orthorhombic ordered Ga0.5Al0.5Cl2 (No. 52)
functional: r²SCAN+rVV10
electron effective mass along c: 0.82 m₀
conduction-band effective mass along b: 1.5 m₀
me* along a: 2.1 m₀

monoclinic Ag3Zn2 (No. 15)
functional: DFT (r2SCAN)
EFG Vzz (Zn): -0.72 ×10²¹ V/m²
(Vxx − Vyy)/Vzz at the Zn site: 0.96
magnitude of CQ(Zn): 2.13 MHz
Zn NQR frequency ν_NQR (highest line): 0.569 MHz

orthorhombic La4Pd3Ru (No. 25)
functional: DFT (r2SCAN)
Pd 4d PDOS per atom integrated over occupied states: 9.2
centroid of the occupied Pd 4d PDOS (EF = 0): -3.31 eV

(001)-oriented orthorhombic B4Co2Ta surface (No. 71), 6.2 Å film
functional: DFT (PBEsol)
surface formation energy: 2.89 J/m²

rhombohedral N7Ta3Ti3 (No. 146)
functional: DFT (r2SCAN)
principal plasma energy ratio ħω_p,mid/ħω_p,max: 0.82
solar absorptivity of a planar surface: 36 %
luminous transmittance in daylight (10 nm film): 43 %
quasi-static Q_LSPR (−ε1/ε2) at 633 nm: 1.06
reflectance at 633 nm: 70 %
reflectivity difference ΔR between polarisations at λ = 633 nm: 5 points

melt-quenched amorphous In0.9Mg0.1O1.45
functional: r²SCAN+rVV10
remark: a learned potential made the glass
specific mass: 6.57 g/cm³

monoclinic barium bismuthate (No. 12), +3.6% shear strain between [010] and [100]
functional: PET-OMAD-S (machine-learned potential)
E_strain: 2.491 meV per atom
τ_shear: 1.069 GPa

Hf2Ta2C3 (C2/m), (001) surface, ending in Ta over C
functional: DFT (r2SCAN)
perpendicular relaxation of the outermost tantalum atoms away from the slab's central plane: -0.14 Å